Simulation summary

compound	symmetry	functional	result
trigonal Ge7Nb10	P-31m, no. 162	r2SCAN meta-GGA	cell volume V (Z = 1) 284.6 Å³
cubic AuGa2Sc	Fm-3m, no. 225	GGA-PBE	cell volume V 287.3 Å³; number of formula units Z 4
trigonal Hf6Na2P3Te6	P-31m, no. 162	r²SCAN+rVV10	cell volume V 417.9 Å³; number of atoms in the cell 17
orthorhombic Co3NiTa4	Amm2, no. 38	PET-OMat-S (machine-learned potential)	cell volume V 229.9 Å³; number of atoms in the cell 16; volume per atom 14.37 Å³
trigonal MgO2Zn	P3m1, no. 156	MACE-MPA-0 (machine-learned potential)	cell volume V 98.39 Å³; number of formula units Z 2; volume per atom 12.30 Å³
tetragonal Br2Cl4K2Te	I4/mmm, no. 139	r2SCAN meta-GGA	cell volume V (Z = 2) 556.5 Å³
trigonal BiLaO6Sc2	P-3m1, no. 164	GGA-PBE	cell volume V (Z = 1) 151.4 Å³
Cs2NiI6	Fm-3m	r²SCAN+rVV10	cell volume V (36 atoms) 1389 Å³; volume per atom 38.57 Å³
orthorhombic F2OPt	Cmc21, no. 36	r2SCAN meta-GGA	cell volume V 194.7 Å³; number of formula units Z 4; volume per atom 12.17 Å³
CsLaHg4	P6/mmm	r2SCAN meta-GGA	cell volume V 200.3 Å³; number of formula units Z 1; volume per atom 33.39 Å³
tetragonal Cu4FeS4	I-42m, no. 121	WC	cell volume V (18 atoms) 295.2 Å³; volume per atom 16.40 Å³
Sr4ON2	Pnma	r2SCAN meta-GGA	cell volume V 556.1 Å³; number of formula units Z 4; volume per atom 19.86 Å³
tetragonal Co2FeIn	P4/mmm, no. 123	MACE-MPA-0 (machine-learned potential)	cell volume V 54.05 Å³; number of formula units Z 1; volume per atom 13.51 Å³
tetragonal B2CoRu	I-4m2, no. 119	GGA-PBEsol	cell volume V 138.2 Å³; number of formula units Z 4
Cu2Mo2O5	P-1	r2SCAN meta-GGA	cell volume V 830.9 Å³; number of atoms in the cell 72
tetragonal AlPd2ScSr	I-4m2, no. 119	MS1	cell volume V (Z = 2) 219.8 Å³; volume per atom 21.98 Å³
triclinic As2O3	P1, no. 1	r2SCAN meta-GGA	cell volume V (10 atoms) 168.9 Å³
Hf2ZrTaW4Si4	Amm2	PET-MAD-S 1.6 (machine-learned potential)	cell volume V 377.2 Å³; number of formula units Z 2
monoclinic ordered W0.75Mo0.25SO	Cm, no. 8	PBE+D3(BJ)	cell volume V (24 atoms) 352.7 Å³
orthorhombic Ba2SeTe	Pmmn, no. 59	GGA-PBEsol	cell volume V 307.6 Å³; number of formula units Z 2
monoclinic BaH3ISr	C2/m, no. 12	GGA-PBEsol	cell volume V (Z = 4) 495.9 Å³; volume per atom 20.66 Å³
tetragonal Ge3Ta5	I4/mcm, no. 140	r2SCAN meta-GGA	cell volume V (32 atoms) 528.0 Å³; volume per atom 16.50 Å³
orthorhombic Al2Fe3Si4	Cmcm, no. 63	AM05	cell volume V 436.3 Å³; number of atoms in the cell 36
hexagonal Pd2Si	-	SCAN+rVV10	cell volume V 124.1 Å³; number of atoms in the cell 9